First-principles data

ZrPtIn5 (P4/mmm, no. 123) | PET-MAD-S 1.6 (machine-learned potential) | unit cell volume: 155.9 Å³ | number of formula units Z: 1 | volume per atom: 22.27 Å³
Cr2Nb4C3 (P-3m1, no. 164) | r2SCAN meta-GGA | unit cell volume: 115.7 Å³ | number of formula units Z: 1